crystal  symmetry  case  method  remark  result
zinc manganese niobium oxide ZnMn₃Nb₂O₉  P3c1  -  r2SCAN+U  -  gap slope with pressure -22.0 meV/GPa; calculated gap slope with log volume 3.31 eV; calculated least direct gap slope with log volume 3.31 eV; log moment slope with log volume 0.11; hydrostatic bulk modulus 151 GPa
titanium gallium boride TiGaB  P6̄m2  -  PBEsol  -  lowest optical phonon at the zone centre (negative if imaginary) 115.5 cm⁻¹
palladium gallium arsenide Pd₇GaAs₂  I4/mmm  -  PBEsol  without LO-TO splitting  highest zone-center phonon 248 cm-1
LaGaTeO₆  P3̄1c  mobile electrons  r2SCAN with spin–orbit coupling  -  highest power factor over relaxation time (300 K) 3.0 ×10¹⁰ W/(m K² s); highest power factor over relaxation time (600 K) 8.1 ×10¹⁰ W/(m K² s); highest power factor over relaxation time (900 K) 13 ×10¹⁰ W/(m K² s)
lithium strontium lead phosphide Li₂SrPbP₂  P3̄m1  -  SevenNet-l3i5 (machine-learned potential)  -  volume 21 Å³/atom
Sc-Rh-Al compound ScRh₃Al₂  P3̄m1  -  r2SCAN  -  resistivity times mean free path along worst axis 42.5 ×10⁻¹⁶ Ω m²
2H-moly disulfide  P6₃/mmc  platinum-for-molybdenum substitution (Pt_Mo)  HSE06  -  transition level above valence band (+1/0) 0.02 eV; transition level below conduction band (+1/0) 1.43 eV; transition level above valence band (0/-1) 0.69 eV; transition level below conduction band (0/-1) 0.77 eV; transition level above valence band (-1/-2) 1.45 eV; transition level below conduction band (-1/-2) 0.01 eV
disilicon dinitride oxide  Cmc2₁  boron-nitrogen pair (B_Si–N_O)  HSE06  -  transition level above valence band (-1/-2) 3.74 eV; transition level below conduction band (-1/-2) 2.87 eV
germanium  -  aluminum-gallium pair (Al_Ge–Ga_Ge)  HSE06  -  net spin moment (charge -1) 1 μB
calcium iron nitride Ca₁₁Fe₂N₁₀  Cm  -  r2SCAN  -  rms displacement along one axis at 0 K (Ca) 0.050 Å; rms displacement along one axis at 0 K (Fe) 0.040 Å; rms displacement along one axis at 0 K (N) 0.062 Å
ZrPt₂S₂Se₄  P3m1  +3% [112̄0]/[11̄00] shear strain  LDA  -  density of states within about 0.2 eV of the Fermi level 0.135 states/eV per atom
potassium sodium iodide K₂NaI₂  P4/nmm  -  rev-vdW-DF2  -  density 2.66 g/cm³; states at Fermi level 0.12 per eV per atom